{"formula": "monoclinic La2FeCrO6", "sg": "P2_1/c", "xc": "r2SCAN+U, with HSE06's ε∞", "top of the phonon spectrum at Γ with the LO–TO correction applied [cm-1]": 694}